First-principles data

1. zinc blende WC: PBEsol unit cell volume (8 atoms) 101.2 Å³
2. MoW4Ta2 (space group R-3m, No. 166): BEEF-vdW unit cell volume (hexagonal axes, 21 atoms) 349.7 Å³